Calculated properties

formula & symmetry & method & result \\
\hline
PtTiS₄ (platinum titanium sulfide) & P3m1, #156 & r²SCAN+rVV10 & conventional cell volume 118.3 Å³; number of formula units Z 1 \\
Ba₂TiZrO₆ (barium titanium zirconium oxide) & P4/mmm, #123 & DFT (PBEsol) & conventional cell volume 136.6 Å³; number of atoms in the cell 10; volume per atom 13.66 Å³ \\